r²SCAN+rVV10 run on BaCdBi2 (I4/mmm) finished: unit cell volume = 534.9 Å³, number of formula units Z = 4
MACE-MPA-0 (machine-learned potential) run on trigonal RhPd (P-3m1, trigonal) finished: unit cell volume = 59.29 Å³, number of formula units Z = 2, volume per atom = 14.82 Å³